First-principles data

We ran HSE12s on Co4GaAlSn2 (space group Pmmm) and found that its net spin moment is 0.97 Bohr magnetons per atom.

When tetragonal In₂WO₆ (space group P4₂/mnm) is calculated with r²SCAN, the m* of holes parallel to the (001) plane is 2.1 m0 and the hole eff. mass (c direction) is 2.5 m0.

We ran r²SCAN on a rhombohedral AlSi₄C₄N(0001) slab (space group R3m) (remark: may be polar) and found that its surface energy is 3.87 J m-2.

We ran r2SCAN+U+rVV10 on triclinic Na₂Ni(C₅O₅)₂·6H₂O (space group P-1) and found that its stiffness coefficient c24 is 22.7 GPa, its stiffness coefficient c25 is 0.3 GPa, its stiffness coefficient c26 is 8.6 GPa, its stiffness coefficient c34 is 1.8 GPa, its stiffness coefficient c35 is -6.2 GPa and its stiffness coefficient c36 is 4.8 GPa.

When orthorhombic Mg₅Cd₅Y₂ (space group Pmma) (2/2 superlattice) is calculated with PET-OMat-S (machine-learned potential), the volume per atom is 23.8 Å³/atom.

When orthorhombic Ag₂MgF₄ (space group Cmmm) is calculated with HSE06, the calculated bandgap energy is 3.24 eV.

When tetragonal SrNiZnAl₂ (space group I4mm) is calculated with PBEsol, the electronic density of states near the Fermi level (within about 0.2 eV) is 0.617 states/eV per atom.

We ran r2SCAN+SOC on monoclinic vanadium(III) fluoride (VF₃) (space group P2₁/c) and found that its magnetic polarization J (spin only) is 0.45 T.

We ran LDA on tetragonal KLiCdSe₂ (space group I-4m2) and found that its calculated direct band gap is 1.196 eV.

When orthorhombic V₅Cr₆Al (space group Immm) is calculated with r²SCAN, the net spin moment is 0.58 Bohr magnetons per atom.

When tetragonal Ti₄PdAl (space group P4/mmm) is calculated with r²SCAN, the magnitude of the Al quadrupole coupling constant is 2.53 MHz and the maximum aluminum nuclear quadrupole resonance (NQR) frequency is 0.758 MHz.

When ZnY2Sc (space group P4/mmm) is calculated with PET-MAD-S 1.6 (machine-learned potential), the volume per atom is 26.0 Å³/atom.